Values from experiment

When GdNiIn (Fe2P type, P-62m, Z = 3) is measured, the unit cell volume is 185.7 Å³, or 20.63 Å³ per atom.